AgAlSiSe₄ (I-4, No. 82), selenium-on-silicon antisite | r2SCAN+rVV10 with HSE06 band edges (remark: further charges may be stable) | number of unpaired electrons (q = 0): 0.00 | number of unpaired electrons (q = -1): 1 | number of unpaired electrons (q = -2): 0.00 | number of unpaired electrons (q = -3): 1
strontium scandium hafnium oxide (SrSc₂HfO₆) (R-3, No. 148) | GGA-PBEsol | volume: 14.9 Å3/atom
calcium telluride (CaTe₂) (Pa-3, No. 205), bromine-on-tellurium substitution, in the growth regime where the defect forms most readily | r2SCAN+rVV10 with HSE06 band edges | formation energy (E_F = E_g/2): 0.74 eV
La4Mg3Sn (R-3m) | r²SCAN | density of electronic states at ε_F: 1.01 per eV per atom
Ba₃Ge₂N₂ (P2₁/m, No. 11), holes | HSE06 + spin-orbit coupling | thermopower S with 1e+18 carriers/cm³ at 900 K: -15 uV/K | thermopower S with 1e+19 carriers/cm³ at 900 K: -16 uV/K | thermopower S with 1e+20 carriers/cm³ at 900 K: -16 uV/K | thermopower S with 1e+21 carriers/cm³ at 900 K: -25 uV/K
vanadium pentafluoride (Cc, No. 9), at 2 GPa | MACE-MPA-0+D3(BJ) (machine-learned potential) | lowest optical phonon frequency at Γ (imaginary shown as negative): -33.99 cm⁻¹
zirconium tin telluride (ZrSnTe) (I4/mmm, No. 139) | r2SCAN+rVV10 | volume: 29.0 Å3/atom
Y₄Zn₂In₅ intermetallic (P2/m, No. 10) | r²SCAN | EFG V_zz (Zn): -2.73 ×10²¹ V/m² | (V_xx − V_yy)/V_zz at the Zn site: 0.30 | magnitude of the Zn quadrupole coupling constant: 8.06 MHz | highest pure quadrupole resonance frequency of zinc: 2.38 MHz